DFT results

La2PSb [P4/mmm, #123] | r2SCAN meta-GGA | unit cell volume (4 atoms): 126.9 Å³
UTiO5 [C2/c, #15] | r2SCAN meta-GGA | unit cell volume: 363.4 Å³ | number of atoms in the cell: 28
AgZn2BO4 [I-42m, #121] | DFT (PBEsol) | unit cell volume: 165.3 Å³ | number of formula units Z: 2
W2MoGeSi5 [Cm, #8] | SevenNet-0 (machine-learned potential) | unit cell volume: 251.3 Å³ | number of formula units Z: 2
BaWS4 [I-4, #82] | r2SCAN+rVV10 | unit cell volume (Z = 2): 308.8 Å³
AgAl [P-6m2, #187] | PET-MAD-S 1.6 (machine-learned potential) | unit cell volume (Z = 1): 33.09 Å³
ScNi4Zn [F-43m, #216] | r2SCAN meta-GGA | unit cell volume: 299.6 Å³ | number of atoms in the cell: 24
C19H16BrP [P21, #4] | r2SCAN+rVV10 | unit cell volume: 731.9 Å³ | number of atoms in the cell: 74 | volume per atom: 9.890 Å³